Computed values

| crystal | space group | functional | result |
|---|---|---|---|
| LiCaBi | Pnma | r2SCAN | G 26 GPa; E-modulus 62 GPa |
| B2 HoHg | - | r2SCAN | G 30.6 GPa; E-modulus 81.1 GPa; lateral contraction ratio ν 0.32; density 12.3 g/cm³; K 77.2 GPa; elastic anisotropy index Aᵁ 0.64 |
| Mg2AlGe2P5 | I-4 | r2SCAN | G 38 GPa; E-modulus 98 GPa |
| Y2HfTe4S | Pnma | r2SCAN+rVV10 | G 28 GPa; E-modulus 73 GPa |